DFT results

## IrTiGe (P-6m2, hexagonal)
r2SCAN meta-GGA results
(ρλ)_ab: 14.15 10⁻¹⁶ Ω m²
ρλ along the c-axis: 5.961 10⁻¹⁶ Ω m²

## AlGeS2 (R-3m, rhombohedral)
r2SCAN meta-GGA results
(ρλ)_ab: 22.48 10⁻¹⁶ Ω m²
ρλ along the c-axis: 30.60 10⁻¹⁶ Ω m²

## β-MoGe2
DFT (PBEsol) results
(ρλ)_ab: 52.44 10⁻¹⁶ Ω m²
ρλ along the c-axis: 21.31 10⁻¹⁶ Ω m²

## InCu2Pt (I-4m2, tetragonal)
r2SCAN meta-GGA results
(ρλ)_ab: 11.55 10⁻¹⁶ Ω m²
ρλ along the c-axis: 7.422 10⁻¹⁶ Ω m²

## fluorite-type Ga2Pt, +2% strain applied along the [001] axis
DFT (PBEsol) results
(ρλ)_ab: 8.332 10⁻¹⁶ Ω m²
ρλ along the c-axis: 7.527 10⁻¹⁶ Ω m²
strain energy Es: 0.851 meV/atom
longitudinal stress in uniaxial tension (+) or compression (−): 0.767 GPa

## PtNbSi (P6_3mc, hexagonal)
DFT (PBEsol) results
(ρλ)_ab: 12.45 10⁻¹⁶ Ω m²
ρλ along the c-axis: 17.41 10⁻¹⁶ Ω m²
Poisson's ratio (Voigt–Reuss–Hill average): 0.352
longitudinal sound velocity vl (polycrystalline): 5.033 km/s
transverse wave speed cT in a polycrystalline solid: 2.406 km/s
θD from the mean sound velocity: 325.2 K

## MoAs (P-6m2, hexagonal), -1% strain applied along the [0001] axis
optB86b-vdW results
(ρλ)_ab: 13.77 10⁻¹⁶ Ω m²
ρλ along the c-axis: 10.36 10⁻¹⁶ Ω m²
strain energy Es: 1.404 meV/atom
longitudinal stress in uniaxial tension (+) or compression (−): -2.907 GPa

## Sn2CuCo (P-3m1, trigonal)
r2SCAN meta-GGA results
(ρλ)_ab: 7.469 10⁻¹⁶ Ω m²
ρλ along the c-axis: 18.39 10⁻¹⁶ Ω m²

## AlInTiHf (P4mm, tetragonal)
r2SCAN meta-GGA results
(ρλ)_ab: 8.696 10⁻¹⁶ Ω m²
ρλ along the c-axis: 36.64 10⁻¹⁶ Ω m²

## LiAgAl2 (P4/mmm)
r2SCAN meta-GGA results
(ρλ)_ab: 11.30 10⁻¹⁶ Ω m²
ρλ along the c-axis: 17.78 10⁻¹⁶ Ω m²

## In2CaSi2 (P-3m1, trigonal)
DFT (PBEsol) results
(ρλ)_ab: 39.13 10⁻¹⁶ Ω m²
ρλ along the c-axis: 76.67 10⁻¹⁶ Ω m²
Poisson's ratio (Voigt–Reuss–Hill average): 0.261
longitudinal sound velocity vl (polycrystalline): 4.515 km/s
transverse wave speed cT in a polycrystalline solid: 2.567 km/s
θD from the mean sound velocity: 295.8 K